Calculated properties

## Ga3AlPSb3 (space group Cm), -2% (010) biaxial strain
mBEEF results
calculated band gap: 0.25 eV

## Ba3CaSe4 (space group Cmmm)
GLLB-SC results
calculated band gap: 3.92 eV

## RbZn2I5 (space group C2)
DFT-r2SCAN results
calculated band gap: 3.60 eV

## Zr2MoN4 (space group Pnma)
DFT-HSE06 results
calculated band gap: 0.00 eV